Simulation summary

formula, space group, system, functional, remark, result
Ca2MoF8, C2/m, -, r2SCAN+U, -, elastic constant (C11) 74.9 GPa; elastic constant (C12) 33.2 GPa; elastic constant (C13) 30.6 GPa; elastic constant (C22) 145 GPa; elastic constant (C23) 16.1 GPa; elastic constant (C33) 43.3 GPa
Sc2Co3Pt, R-3m, -, r2SCAN, -, interband ε2 (3 eV) 14; interband ε2 (5 eV) 8.1
InAlN2, I-42d, -0.5% uniaxial deformation along [001], SevenNet-0 (machine-learned potential), -, "energy relative to the unstrained cell 0.113 meV/atom; uniaxial stress, positive in tension -0.541 GPa"
MgIr4B4, P42/n, -, r2SCAN, -, mean interband ε2 from 800 to 2500 nm 13
Y3Si5, Fdd2, -, r2SCAN, -, reflectance (450 nm) 49 %; reflectance (550 nm) 54 %; reflectance (633 nm) 52 %; reflectance (650 nm) 51 %
zirconium titanate, P-421m, "uniaxial [001] strain of +2%, laterally clamped", PBEsol, -, "hole mass (harmonic mean over directions) 2.214 m_e; energy relative to the unstrained cell 6.218 meV/atom; uniaxial stress, positive in tension 8.940 GPa"
BiIn3Te6, P21/m, "substitutional magnesium on the indium site (Mg_In), Wyckoff site 2e at 0.46, 0.25, 0.66, growth conditions giving the lowest defect formation energy", r2SCAN+rVV10 with HSE06 band edges, further charges may be stable, formation energy with Fermi level in mid gap 0.05 eV
MgCd2S3, P-3m1, (0001) in-plane biaxial strain of -0.5%, r2SCAN, without LO-TO splitting, top optical phonon 327 cm⁻¹